Calculated properties

Formula	Space group	Case	Theory	Remark	Result	measured
Nb2Co2InSb	#122	-	HSE06 + SOC	-	number density of carriers of each sign without doping at 600 K 1.3e+16 cm⁻³; number density of carriers of each sign without doping at 900 K 5.6e+17 cm⁻³	-
LaLuAg2Cu2Zn6	#44	(010) biaxial strain, ε = -1.6%	r2SCAN meta-GGA	-	lowest optical phonon frequency at Γ (imaginary shown as negative) 54.22 1/cm	-
ErNi4B	#191	-	r2SCAN meta-GGA	-	per-atom electron population of the occupied Er(5d) states 2.3; occupied Er 5d band center relative to the Fermi level -3.08 eV; per-atom electron population of the occupied Ni(3d) states 8.8; occupied Ni 3d band center relative to the Fermi level -2.19 eV; per-atom electron population of the occupied B(2p) states 2.7; occupied B 2p band center relative to the Fermi level -4.59 eV	-
SrTi2Sb2O	#123	-	r2SCAN meta-GGA	-	total magnetic moment per atom 0.00 μ_B/atom	-
Y6ZnAl	I4/mmm	-	r2SCAN meta-GGA	-	ρλ along the worst axis 87.8 ×10⁻¹⁶ Ω m²	-
Rh2ZrAl	I4/mmm	-	r2SCAN meta-GGA	-	NN Rh–Al separation 2.73 Å; NN Rh–Zr separation 2.73 Å	-
Hf2V3Pt	#166	uniaxial [0001] strain of -1.5%	GGA-PBEsol	without LO-TO splitting	highest optical phonon frequency at Γ 343 1/cm	-
ordered Hg0.25Zn0.75S	#215	n-type carriers	r²SCAN + SOC	-	maximum power factor per unit relaxation time (PF/τ) at 300 K 1.6 ×10¹⁰ W/(m K² s); maximum power factor per unit relaxation time (PF/τ) at 600 K 4.4 ×10¹⁰ W/(m K² s); maximum power factor per unit relaxation time (PF/τ) at 900 K 7.9 ×10¹⁰ W/(m K² s)	-
RaBiO2Br	Cmcm	-	r²SCAN+rVV10	-	K0 41 GPa	-
Ag2CdGeO4	#2	-	r2SCAN meta-GGA	-	enthalpy of formation -1.07 eV per atom	-
Sc3Sn7	#65	-	r2SCAN meta-GGA	-	volume per atom 23.7 A^3/atom	-
Tl2Cd2(SO4)3	#198	-	vdW-DF3-opt2	-	lattice parameter a 10.343 Å	a = 10.385 Å (langbeinite)